Simulation summary

At the optB86b-vdW level, PbGeP2 (R3m) shows a conventional cell volume (hexagonal axes) of 335.0 Å³, a number of atoms in the cell of 12 and a volume per atom of 27.92 Å³.
At the r²SCAN level, the sodium lithium chromium oxide NaLi2CrO4 (I-42m) shows a unit cell volume of 179.4 Å³ and a number of atoms in the cell of 16.